| crystal | symmetry | method | result |
|---|---|---|---|
| Pd4Ag3Ga | I4/mmm | r2SCAN | E_hull 31 meV per atom; cohesive energy per atom 3.74 eV per atom; DOS(E_F) 0.22 per eV per atom; bare linear specific-heat coefficient γ_b 4.24 mJ/(mol K²); density ρ 10.89 g/cm^3 |
| Sr₆RhAu₃ | P2₁/c | r2SCAN | E_hull 38 meV per atom; cohesive energy per atom 3.18 eV per atom; DOS(E_F) 0.46 per eV per atom; bare linear specific-heat coefficient γ_b 10.9 mJ/(mol K²); density ρ 5.90 g/cm^3; E_form (SOC) -0.529 eV per atom |